| Crystal | Space group | Functional | Remark | Result |
|---|---|---|---|---|
| In2Al2AsPSb2 | Pm | r2SCAN | - | conventional cell volume 224.3 Å³; number of formula units Z 1 |
| CoRuCuAl3 | I4/mmm | PBEsol | - | unit-cell volume 299.5 Å³; number of atoms in the cell 24 |
| TaV | Cmmm | MACE-MPA-0 (machine-learned potential) | - | unit cell volume 63.94 Å³; number of formula units Z 2 |
| BeHgS2 | Pmn21 | PBEsol | - | cell volume 151.1 Å³; number of formula units Z 2 |
| Ga4Se3S3 | P1 | PET-MAD-S 1.6+D3(BJ) (machine-learned potential) | - | cell volume 227.6 Å³; number of formula units Z 1 |
| orthorhombic calcium metagermanate perovskite | - | r2SCAN+rVV10 | - | unit cell volume 205.6 Å³; number of atoms in the cell 20 |
| PtPd2Al | Fmmm | LDA | - | unit cell volume 448.2 Å³; number of formula units Z 8 |
| cubic CsSnBr3 | Pm-3m | PBE | - | conventional cell volume 204.2 Å³; number of atoms in the cell 5 |
| C5H13Cl3N2Zn | P21 | rVV10 | - | unit cell volume 514.1 Å³; number of formula units Z 2 |
| Cu6InSn | Pmm2 | r2SCAN | - | volume of the conventional unit cell (8 atoms) 111.4 Å³ |
| Zr2TiS3Se3 | P3m1 | PBE+D3(BJ) | doubtful | cell volume V 195.8 Å³; number of formula units Z 1 |
| Ca2CoOsSi2 | P-4m2 | r2SCAN | - | cell volume V 115.0 Å³; number of formula units Z 1 |
| Bi2ScAlO6 | C2/m | MACE-MPA-0 (machine-learned potential) | - | unit cell volume 260.9 Å³; number of atoms in the cell 20; volume per atom 13.04 Å³ |
| GeSi3 | P3m1 | LDA | - | unit-cell volume 80.20 Å³; number of formula units Z 1; volume per atom 20.05 Å³ |
| LuB12 (lutetium dodecaboride) | Fm-3m | HISS | - | unit cell volume (Z = 4) 405.6 Å³ |
| Cs3Ir4Sn4 | I-43m | r2SCAN+rVV10 | - | cell volume V (Z = 2) 574.2 Å³; volume per atom 26.10 Å³ |